Crystal	Symmetry	Method	Remark	Magnetic moment per formula unit [μB]
tetragonal MnTaP	P4/nmm, #129	AM05	another spin order may be lower	1.54